First-principles data

| crystal | symmetry | theory | remark | energy of formation [eV/atom] |
|---|---|---|---|---|
| monoclinic Na$_{3}$Bi(AsO$_{4}$)(BO$_{3}$) | P2$_{1}$/m, #11 | r2SCAN | - | -1.89 |
| Mg3Cu4Ge4 | Immm | r2SCAN | - | -0.11 |
| rhombohedral GeSb$_{2}$Se$_{4}$ | R$\bar{3}$m, #166 | r²SCAN+rVV10 | - | -0.24 |
| hexagonal Ba$_{5}$Er$_{2}$Al$_{2}$ZrO$_{13}$ | P6$_{3}$/mmc, #194 | r2SCAN | - | -3.42 |
| trigonal Cs$_{2}$GdYS$_{4}$ | P$\bar{3}$m1, #164 | r²SCAN+rVV10 | - | -2.16 |
| K2AgAlAs2 | Ibam | r²SCAN+rVV10 | - | -0.57 |
| tetragonal Ti$_{2}$Pd | P4/nmm, #129 | vdW-DF-cx | - | -0.33 |
| orthorhombic NbNi$_{2}$ | Immm, #71 | BLYP | doubtful: it includes the strain energy of another functional's geometry | -0.20 |